First-principles data

Crystal & Space group & Functional & Result \\
\hline
YTiO3 & P6_3/mmc, no. 194 & DFT-PBEsol & volume of the conventional unit cell (Z = 2) 124.9 Å³; volume per atom 12.49 Å³ \\
Mg3Zn4O7 & Imm2, no. 44 & rigid-ion Morse (force field) & volume of the unit cell (Z = 2) 331.9 Å³ \\
NiAs-type ScTe & - & DFT-PBEsol & cell volume 98.13 Å³; number of atoms in the cell 4 \\
MgCdSTe & R3m, no. 160 & HISS & conventional cell volume (hexagonal axes) 342.7 Å³; number of atoms in the cell 12 \\
CoIr2Ni5Si8 & Pm, no. 6 & MACE-MPA-0 (machine-learned potential) & volume of the unit cell 202.8 Å³; number of atoms in the cell 16 \\
BaRuSbO6 & P312, no. 149 & SevenNet-0 (machine-learned potential) & cell volume V 143.9 Å³; number of formula units Z 1; volume per atom 15.99 Å³ \\
wurtzite SiGe & - & GFN1-xTB (tight binding) & cell volume V 92.63 Å³; number of formula units Z 2; volume per atom 23.16 Å³ \\
AlB4P4Sb & I-4, no. 82 & DFT-PBEsol & unit cell volume 284.6 Å³; number of formula units Z 2; volume per atom 14.23 Å³ \\
Y3Rh2Ge & Cmcm, no. 63 & DFT (r2SCAN) & conventional cell volume 523.9 Å³; number of formula units Z 4; volume per atom 21.83 Å³ \\
HfMoSn2S8 & C2/m & r2SCAN+SOC & cell volume V 554.3 Å³; number of atoms in the cell 24 \\
ScGa4AlN6 & P3m1, no. 156 & DFT (r2SCAN) & cell volume V 140.4 Å³; number of atoms in the cell 12; volume per atom 11.70 Å³ \\
CdAsS3 & C2/m & r2SCAN+rVV10 & volume of the unit cell (Z = 4) 460.0 Å³ \\
K2TlAsF6 & R3, no. 146 & DFT (r2SCAN) & unit-cell volume (hexagonal axes, Z = 3) 558.9 Å³; volume per atom 18.63 Å³ \\
Ac2O2Se & Amm2, no. 38 & DFT-PBE & unit-cell volume (Z = 2) 245.8 Å³; volume per atom 24.58 Å³ \\
Pt3Bi & Pm-3m & DFT (r2SCAN) & unit cell volume (Z = 1) 71.00 Å³ \\
TiNbCu6 & P4/mmm, no. 123 & DFT (r2SCAN) & unit cell volume 102.9 Å³; number of atoms in the cell 8 \\
PtNiSi & P6_3/mmc, no. 194 & PET-OMAD-S (machine-learned potential) & cell volume (Z = 2) 74.44 Å³; volume per atom 12.41 Å³ \\
NaAlSe2 & C2/c, no. 15 & DFT (r2SCAN) & unit cell volume 399.5 Å³; number of atoms in the cell 16; volume per atom 24.97 Å³ \\
Nb5N4 & P31m, no. 157 & DFT (r2SCAN) & volume of the unit cell 315.4 Å³; number of formula units Z 3; volume per atom 11.68 Å³ \\
delta-NaAsSe2 & - & OFR2 & cell volume 1632 Å³; number of formula units Z 16; volume per atom 25.50 Å³ \\
CeAuOS & Cmme & PET-OMat-S (machine-learned potential) & conventional cell volume (16 atoms) 300.4 Å³ \\
TlC4N3 & R-3c, no. 167 & DFT (r2SCAN) & volume of the unit cell (hexagonal axes, Z = 6) 795.8 Å³ \\
Ta6WSi & Pm-3 & DFT-PBEsol & volume of the unit cell (Z = 1) 135.0 Å³ \\
CuAlGeSe4 & I-4, no. 82 & r2SCANh & cell volume V 326.6 Å³; number of formula units Z 2 \\